[PBEsol] AgAuSe₂ [C2/m, no. 12]: unit cell volume = 174.7 Å³, number of atoms in the cell = 8
[PET-OMat-S (machine-learned potential)] ScNi₂In [Fm-3m, no. 225]: unit cell volume (Z = 4) = 246.6 Å³
[r²SCAN+rVV10] Na2Nb3Tc3Te6 [Pm]: unit cell volume = 344.0 Å³, number of formula units Z = 1
[HISS] W₃V [Fm-3m, no. 225]: unit cell volume = 239.9 Å³, number of atoms in the cell = 16
[rev-vdW-DF2] tetradymite-type Bi₂Se₂Te: unit cell volume (hexagonal axes, 15 atoms) = 461.5 Å³
[r2SCAN] KHf2Zr4As3Te6 [Amm2]: unit cell volume (Z = 2) = 986.6 Å³
[SevenNet-l3i5 (machine-learned potential)] RbCuInF₆ [P312, no. 149]: unit cell volume (Z = 1) = 164.3 Å³
[PET-OMat-S (machine-learned potential)] CaTiCl₆ [R-3, no. 148]: unit cell volume (hexagonal axes, Z = 3) = 641.3 Å³